First-principles data

According to HSE, Au2HPS4 (space group P1) has a cell volume of 223.5 Å³, a number of formula units Z of 1 and a volume per atom of 27.94 Å³.